First-principles data

Calculations on Al3Pd4La2Si (P-4m2) with r2SCAN+SOC yield a volume of the conventional unit cell of 193.6 Å³ and a number of atoms in the cell of 10.
With PET-OMAD-S (machine-learned potential), we obtain for ZnSnPAs (R3m) a unit cell volume (hexagonal axes) of 282.7 Å³ and a number of atoms in the cell of 12.
Calculations on LiCaBr3 (R3c) with PBEsol yield a cell volume V (hexagonal axes, Z = 6) of 807.7 Å³.
Calculations on SnSiO4 (I-4) with rigid-ion Morse (force field) (remark: doubtful) yield a cell volume V of 270.4 Å³ and a number of formula units Z of 2.